Calculated properties

According to PBE+D3, orthorhombic O$_{2}$Si [P2$_{1}$2$_{1}$2$_{1}$, orthorhombic] has a volume of the conventional unit cell (24 atoms) of 306.0 Å³. At the r2SCAN+U level, orthorhombic Fe$_{3}$MnO$_{5}$ [Cmcm, orthorhombic] shows a cell volume of 368.6 Å³ and a number of atoms in the cell of 36. According to r2SCAN, hexagonal ReTc [P$\bar{6}$m2, hexagonal] has a unit cell volume (2 atoms) of 28.92 Å³. At the r2SCAN+rVV10 level, Rb3PaSe4 [Cmmm] shows a unit cell volume (Z = 2) of 555.4 Å³ and a volume per atom of 34.71 Å³. According to LDA, Ca3AlAsO3 [P63/mmc] has a unit cell volume of 298.8 Å³ and a number of atoms in the cell of 16. According to PBE, rhombohedral GaInO$_{3}$ [R$\bar{3}$, rhombohedral] has a volume of the unit cell (hexagonal axes) of 354.4 Å³, a number of formula units Z of 6 and a volume per atom of 11.81 Å³. At the PBEsol level, ZrAuSn [P63/mmc] shows a unit-cell volume (Z = 2) of 120.0 Å³ and a volume per atom of 20.00 Å³. According to r2SCAN, MgGe3Zn2O6 [P3m1] has a volume of the unit cell (Z = 1) of 181.7 Å³. According to PET-MAD-S 1.6 (machine-learned potential), cubic Al$_{3}$As$_{4}$Ga [P$\bar{4}$3m, cubic] has a cell volume V of 183.2 Å³, a number of formula units Z of 1 and a volume per atom of 22.90 Å³. According to r2SCAN, AlCeH8Li2 [#2] has a volume of the conventional unit cell (Z = 1) of 111.7 Å³. According to r2SCAN, hexagonal K$_{7}$LiNa$_{2}$Te [P$\bar{6}$m2, hexagonal] has a unit cell volume (Z = 1) of 654.3 Å³. According to r2SCAN, rhombohedral GdLiS$_{2}$ [R$\bar{3}$m, rhombohedral] has a cell volume V (hexagonal axes) of 251.3 Å³ and a number of atoms in the cell of 12. According to r2SCAN+U, tetragonal Ba$_{2}$O$_{6}$TaV [I4/mmm, tetragonal] has a unit cell volume of 266.0 Å³, a number of atoms in the cell of 20 and a volume per atom of 13.30 Å³. According to BEEF-vdW, orthorhombic Al$_{3}$As$_{5}$GaIn [Imm2, orthorhombic] has a cell volume V of 499.6 Å³, a number of formula units Z of 2 and a volume per atom of 24.98 Å³. At the r2SCAN+rVV10 level, rhombohedral AsGaTe$_{2}$ [R$\bar{3}$m, rhombohedral] shows a cell volume (hexagonal axes, Z = 3) of 306.8 Å³. According to PBE, trigonal AlBaHSi [P3m1, trigonal] has a cell volume V of 85.23 Å³ and a number of formula units Z of 1.